| Compound | Space group | Functional | Result |
|---|---|---|---|
| Ba₂BN₂Cl | R3̄m | PET-OMAD-S (machine-learned potential) | volume of the unit cell (hexagonal axes) 428.3 Å³; number of atoms in the cell 18; volume per atom 23.80 Å³ |
| Pb₂HgS₂Br₂ | C2/m | SCAN+rVV10 | volume of the conventional unit cell (14 atoms) 417.2 Å³ |
| ScNiO3 | R3c | DFT-r2SCAN | cell volume (hexagonal axes) 304.4 Å³; number of formula units Z 6; volume per atom 10.15 Å³ |
| FeMnPtAu5 | Pmm2 | DFT-PBEsol | unit cell volume 126.4 Å³; number of atoms in the cell 8; volume per atom 15.80 Å³ |
| InBiS₂ (indium bismuth sulfide) | P6̄m2 | DFT-PBEsol | unit cell volume (Z = 1) 110.7 Å³ |
| CuF3 | C2/m | rev-vdW-DF2 | conventional cell volume (16 atoms) 198.8 Å³ |
| zirconium silicate (ZrSiO₄) | Cmmm | DFT-r2SCAN | volume of the unit cell (12 atoms) 123.5 Å³ |
| rubidium tetraborate (Rb₂B₄O₇) | P1̄ | DFT-r2SCAN | conventional cell volume (Z = 4) 666.1 Å³ |
| Gd₃Pt₃Ga₈ intermetallic | Immm | PBE+U | cell volume 527.0 Å³; number of atoms in the cell 28 |
| AgSn | Amm2 | DFT-r2SCAN | unit cell volume 277.8 Å³; number of atoms in the cell 12; volume per atom 23.15 Å³ |
| GeCl₂F | I4/mmm | DFT-r2SCAN | volume of the conventional unit cell 384.3 Å³; number of formula units Z 4 |
| MgNi2Al | P63/mmc | SCAN | volume of the conventional unit cell (Z = 2) 107.8 Å³ |